Calculated properties

We ran PBE on wurtzite ZnSe in P63mc and found that its unit cell volume is 94.31 Å³ and its number of formula units Z is 2.
When tetragonal Lu2VAsO8 in I-4m2, tetragonal is calculated with PBEsol, the unit cell volume is 302.2 Å³ and the number of formula units Z is 2.
When monoclinic YSeO3F in P21/m, monoclinic is calculated with PBEsol, the unit cell volume (Z = 2) is 197.7 Å³.
We ran vdW-DF-cx on hexagonal TaB2 and found that its unit cell volume (Z = 1) is 27.39 Å³.
When tetragonal VO2 in I4/mmm, tetragonal is calculated with PET-OMat-S (machine-learned potential), the unit cell volume (Z = 8) is 596.1 Å³.
When monoclinic TiNb4C4 in C2/m, monoclinic is calculated with r2SCAN, the unit cell volume is 217.4 Å³ and the number of formula units Z is 2.
We ran r2SCAN on cubic ZrNbN2 in Fd-3m, cubic and found that its unit cell volume (Z = 16) is 727.2 Å³.
When orthorhombic CaIrIn in Pnma, orthorhombic is calculated with vdW-DF-cx, the unit cell volume (Z = 4) is 259.0 Å³.
We ran revPBE+D3 on half-Heusler MnNiSb in F-43m, cubic (remark: D3 may have made this false) and found that its unit cell volume is 197.0 Å³ and its number of atoms in the cell is 12.
We ran r2SCAN on trigonal LaYGa2Al2 in P-3m1, trigonal and found that its unit cell volume (6 atoms) is 138.3 Å³ and its volume per atom is 23.06 Å³.
When monoclinic MgZnO2 in Pm, monoclinic is calculated with PBE, the unit cell volume is 118.7 Å³ and the number of formula units Z is 3.
When orthorhombic Zn3HgS2Se2 in Pmm2, orthorhombic is calculated with PET-OMat-S (machine-learned potential), the unit cell volume is 187.3 Å³ and the number of atoms in the cell is 8.
When MgZn5Se6 in P3m1 is calculated with optB86b-vdW, the unit cell volume (12 atoms) is 283.4 Å³.
When tetragonal CoSn2 in I4/mcm, tetragonal is calculated with LDA, the unit cell volume (12 atoms) is 207.9 Å³.
We ran EAM (force field) on tetragonal Au2PdCu3 in P4/mmm, tetragonal (remark: doubtful: it relaxed to a cell whose proportions differ from the given one's by over 8%) and found that its unit cell volume (6 atoms) is 84.63 Å³ and its volume per atom is 14.10 Å³.
We ran LDA on rhombohedral In5Al3As4Sb4 in R3m, rhombohedral and found that its unit cell volume (hexagonal axes, 48 atoms) is 1372 Å³.